DFT results

[hybrid DFT (HSE06)] 4H-SiC [P63mc], Mg on Si's site next to O on C's site: binding energy ((Mg_Si–O_C)⁺ from Mg_Si⁻ + O_C²⁺, positive if bound) = 2.72 eV, binding energy ((Mg_Si–O_C)⁰ from Mg_Si²⁻ + O_C²⁺, positive if bound) = 3.56 eV, binding energy ((Mg_Si–O_C)⁻ from Mg_Si²⁻ + O_C⁺, positive if bound) = 2.64 eV
[DFT (r2SCAN)] beta-Ga2O3 [C2/m], C on O's site next to a vacancy of O (remark: the host may rearrange around C_O–v_O(+4); the host may rearrange around C_O(+2)): binding energy ((C_O–V_O)⁴⁺ from C_O²⁺ + V_O²⁺, positive if bound) = -0.45 eV
[hybrid DFT (HSE06)] baddeleyite-type HfO2, Mg–S defect pair (Mg_Hf–S_O): binding energy ((Mg_Hf–S_O)²⁺ from Mg_Hf²⁻ + S_O⁴⁺, positive if bound) = 4.22 eV, binding energy ((Mg_Hf–S_O)⁰ from Mg_Hf²⁻ + S_O²⁺, positive if bound) = 2.09 eV, binding energy ((Mg_Hf–S_O)²⁻ from Mg_Hf²⁻ + S_O⁰, positive if bound) = 0.94 eV
[PBE0] AlN, S–vacancy defect pair (S_N–V_N): binding energy ((S_N–V_N)³⁺ from S_N⁺ + V_N²⁺, positive if bound) = -0.85 eV, binding energy ((S_N–V_N)²⁺ from S_N⁺ + V_N⁺, positive if bound) = -0.35 eV, binding energy ((S_N–V_N)⁺ from S_N⁺ + V_N⁰, positive if bound) = 0.49 eV, binding energy ((S_N–V_N)⁰ from S_N⁺ + V_N⁻, positive if bound) = 1.22 eV, binding energy ((S_N–V_N)⁻ from S_N⁰ + V_N⁻, positive if bound) = 1.67 eV, binding energy ((S_N–V_N)²⁻ from S_N⁰ + V_N²⁻, positive if bound) = 1.69 eV